We ran r²SCAN on κ-Co3AlC in Pm-3m (remark: metallic, and in good metals electrons carry most of the heat) and found that its K/μ is 1.83, its longitudinal sound velocity is 7.45 km/s, its transverse acoustic velocity is 4.19 km/s, its average elastic wave velocity vm is 4.66 km/s, its T_Debye is 638 K and its minimum lattice contribution to the thermal conductivity is 1.9 W/m·K.
When Ti8WSn2 in Immm is calculated with r²SCAN, the DOS at the Fermi level (SOC included) is 0.74 per eV per atom.
When Cs₂CdNp₃S₈ (cesium cadmium neptunium sulfide) in Cm, monoclinic is calculated with r2SCAN+rVV10, the crystal binding energy relative to isolated atoms is 4.61 eV/atom, the density is 4.82 g/cm3 and the formation energy with SOC is -1.606 eV/atom.
We ran r²SCAN on Fe7Ni3 in C2/m and found that its net magnetic moment μ is 2.11 μB/atom. In the lab, Fe0.7Ni0.3 (alloy) shows a saturation moment per atom of 2.272 μB (2 K, mean moment, mainly bcc with minor fcc before annealing).
We ran r2SCAN+rVV10 on cubic GaAs(110)/pyroxene-type BiGaO₃(001) and found that its ideal work of separation (W_sep) is 1.03 J/m2, its shortest nearest-neighbor distance across the interface is 1.92 Å and its interface dipole Δ is 0.231 eV.
When TlUF₆ (thallium uranium fluoride) in Fm-3m, cubic is calculated with r2SCAN+U, the electron effective mass for density of states calculations is 47 m0, the effective conduction band density of states (300 K) is 8.1e+21 cm⁻³, the separation between the lowest conduction band and the next one of the same spin is 0.00 eV, the spin splitting between the conduction band edges is 0.06 eV, the valence band DOS mass is 31 m0 and the NV (300 K) is 4.2e+21 cm⁻³.
When YMnTeO6 in C2/c is calculated with r2SCAN+U shifted to the HSE06 gap, the refractive index n for 589 nm light polarised at 29° to the c axis is 1.88, the real part of the refractive index at 589 nm with the electric field 30° off the a axis is 1.98 and the refractive index along the b axis at 589 nm is 2.05.
We ran Meep, on r2SCAN on intermetallic Ti₃Mn in Fm-3m, cubic and found that its ER of the wire-grid polarizer (WGP) at 365 nm is 42.7 dB and its transmittance of the wire-grid polariser at a wavelength of 365 nm is 62 %.
We ran r²SCAN on intermetallic Sr₂Ir₄ZnGa₃ in P-4m2, tetragonal and found that its elastic stiffness C11 is 177 GPa, its elastic stiffness C12 is 74.7 GPa, its elastic stiffness C13 is 110 GPa, its elastic stiffness C33 is 170 GPa, its elastic stiffness C44 is 45.5 GPa and its elastic stiffness C66 is 46.4 GPa.
When CdZnS2 in I-42d is calculated with r²SCAN (remark: without LO-TO splitting), the highest optical phonon frequency at Γ is 316 cm-1.
We ran r²SCAN on Na3Sc3PuS8 in R-3m and found that its first-neighbor distance r(Sc–S) is 2.60 Å, its first-neighbor distance r(Pu–S) is 2.67 Å and its first-neighbor distance r(Na–S) is 2.88 Å.
When Na₃ScBr₆ (sodium scandium bromide) in P-31c, trigonal is calculated with r2SCAN+rVV10, the 3d orbital population per Sc atom (occupied states) is 1.5, the 4p orbital population per Br atom (occupied states) is 5.6 and the centre of gravity of the occupied Br 4p states with respect to the top of the valence band is -1.10 eV.